Calculated properties

Compound; Symmetry; Method; Wavelength of the reflectance dip [nm]; Reflectivity at the dip [%]
Sr2Ni2AsP; P-6m2; r²SCAN; 610; 46
intermetallic SrLa2Ni2; P4/mbm; r²SCAN; 440; 53
intermetallic ZnAl; P4/nmm; r²SCAN; 650; 74
yttrium bismuth nitride (Y4BiN3); P63/mmc; r²SCAN; 460; 17
intermetallic YMg2Al; P4/mmm; r²SCAN; 400; 47
intermetallic YZn3Ga; I4mm; r²SCAN; 390; 47
intermetallic Sc4RhPt2; R-3m; r²SCAN; 420; 30
intermetallic HfCo4Sn; F-43m; r²SCAN; 460; 52
Ca4MgZn; P4/mmm; r²SCAN; 460; 50
Y3Mg3PtCuGa; P-6; r²SCAN; 630; 58
calcium yttrium selenide (CaY5Se6); C2/m; r²SCAN; 420; 6
intermetallic YNi2Al; P63/mmc; r²SCAN; 390; 41
ScPdCu4; F-43m; r²SCAN; 570; 52
strontium palladium silver antimonide (SrPdAgSb2); I-4m2; r²SCAN+rVV10; 510; 40
intermetallic Ba2PdAl3; P63/mmc; r²SCAN; 600; 47
LaIrPO; P4/nmm; r²SCAN; 620; 29
intermetallic MgZrAu2; P4/mmm; r²SCAN; 400; 38
intermetallic SrNi2Sn; P63/mmc; r²SCAN; 620; 43
YAu2Al3; C2/m; r²SCAN; 590; 51
intermetallic Y2IrGa3; P63/mmc; r²SCAN; 400; 45
SrAg2Sn2; C2/m; r²SCAN; 690; 37